DFT results

Al4As3Sb (Pmm2) | PET-MAD-S 1.6 (machine-learned potential) | unit-cell volume: 195.7 Å³ | number of atoms in the cell: 8
Ag<sub>2</sub>BiAsO<sub>6</sub> (C2) | HSE06 | unit-cell volume: 277.1 Å³ | number of atoms in the cell: 20
NiAsSe<sub>3</sub> (C2/m) | LDA | unit-cell volume: 405.5 Å³ | number of atoms in the cell: 20 | volume per atom: 20.27 Å³
LaPtIn (P-62m) | r2SCAN | unit-cell volume (Z = 3): 216.0 Å³ | volume per atom: 24.00 Å³
CaB<sub>2</sub>C<sub>6</sub> (Fmm2) | r2SCAN | unit-cell volume (Z = 4): 410.4 Å³
Cd<sub>6</sub>S<sub>3</sub>Se<sub>2</sub>Te (Cm) | Stillinger-Weber (force field) | unit-cell volume: 651.9 Å³ | number of formula units Z: 2 | volume per atom: 27.16 Å³
Mn<sub>3</sub>Pd<sub>4</sub> (I4/mmm) | r2SCAN | unit-cell volume: 206.9 Å³ | number of atoms in the cell: 14
HgCdSe<sub>2</sub> (P3m1) | PBEsol | unit-cell volume: 114.4 Å³ | number of formula units Z: 1
HgCdSeTe (R3m) | PET-OMat-S (machine-learned potential) | unit-cell volume (hexagonal axes): 402.6 Å³ | number of formula units Z: 3
Cd<sub>2</sub>ZnS<sub>3</sub> (P3m1) | MACE-MPA-0 (machine-learned potential) | unit-cell volume (12 atoms): 290.5 Å³
InGaS<sub>3</sub> (P2<sub>1</sub>/m) | HSE06+D3(BJ) | unit-cell volume: 222.0 Å³ | number of atoms in the cell: 10
rock-salt HfN (Fm-3m) | vdW-DF3-opt2 | unit-cell volume: 92.38 Å³ | number of atoms in the cell: 8